Computed values

Al2NiGd (Cmcm, no. 63) by r²SCAN, Reuss's bound at 300 K -> bulk modulus in the Reuss approximation at room temperature from the r2SCAN meta-GGA 85.9 GPa